formula & symmetry & method & result \\
\hline
Au₂PdMg₃Sc₃ & P6̄2m & r2SCAN & elastic tensor component C11 105 GPa; elastic tensor component C12 75.9 GPa; elastic tensor component C13 81.8 GPa; elastic tensor component C33 89.1 GPa; elastic tensor component C44 40.6 GPa \\
ZrNi2 & Fd-3m & r2SCAN & elastic tensor component C11 281 GPa; elastic tensor component C12 131 GPa; elastic tensor component C44 85.9 GPa \\
AuYBaSe₃ & Cmcm & r2SCAN+rVV10 & elastic tensor component C44 14.7 GPa; elastic tensor component C55 24.9 GPa; elastic tensor component C66 35.7 GPa \\
Rh₅Sr₆O₁₅ & R32 & r2SCAN & elastic tensor component C11 149 GPa; elastic tensor component C12 59.5 GPa; elastic tensor component C13 64.2 GPa; elastic tensor component C33 230 GPa; elastic tensor component C44 38.5 GPa; elastic tensor component C14 -2.2 GPa \\